DFT results

| compound | symmetry | method | constant-volume heat capacity at 50 K [J/(mol K)] | constant-volume heat capacity at 100 K [J/(mol K)] | constant-volume heat capacity at 200 K [J/(mol K)] | constant-volume heat capacity at 298 K [J/(mol K)] | constant-volume heat capacity at 600 K [J/(mol K)] | constant-volume heat capacity at 1000 K [J/(mol K)] | measured |
|---|---|---|---|---|---|---|---|---|---|
| triclinic FeS2O6 | #2 | r2SCAN+U | 31.5 | 72.0 | 120.6 | 150.3 | 194.4 | 211.5 | - |
| tetragonal LaInAs2O8 | #82 | r2SCAN meta-GGA | 40 | 98 | 178 | 222 | 274 | 289 | - |
| monoclinic InAsS | #11 | r2SCAN+rVV10 | 26.1 | 49.5 | 66.3 | 70.8 | 73.8 | 74.4 | - |
| tetragonal AcNaS2 | #141 | r2SCAN+rVV10 | 34.4 | 68.0 | 89.2 | 94.8 | 98.4 | 99.2 | - |
| 6H-CdI2 | #164 | r2SCAN+rVV10 | 48.6 | 66.3 | 72.6 | 73.8 | 74.7 | 74.7 | CdI2 (α (C6), P-3m1): heat capacity = 77.53 J/(mol K) (298 K) |
| orthorhombic GaCa2SbSe5 | #36 | r2SCAN+rVV10 | 89.1 | 163.8 | 205.2 | 215.1 | 222.3 | 224.1 | - |
| LiNdSn | P63mc | r2SCAN meta-GGA | 29.4 | 48.9 | 63.9 | 69.3 | 73.2 | 74.4 | - |
| tetragonal AlLaCaO4 | #107 | r2SCAN meta-GGA | 18.2 | 56.7 | 109.2 | 135.8 | 162.4 | 170.1 | - |
| orthorhombic Au2BaSiTe4 | #23 | r2SCAN+rVV10 | 112.0 | 155.2 | 183.2 | 191.2 | 197.6 | 198.4 | - |
| tetragonal TaO5P | - | r2SCAN meta-GGA | 16.1 | 44.8 | 88.2 | 114.1 | 150.5 | 164.5 | - |
| cubic Y2CaS4 | #227 | r2SCAN+rVV10 | 38.5 | 95.2 | 145.6 | 160.3 | 170.8 | 172.9 | - |
| MgTi2VO6 | R3 | r2SCAN+U | 10 | 54 | 140 | 186 | 230 | 242 | - |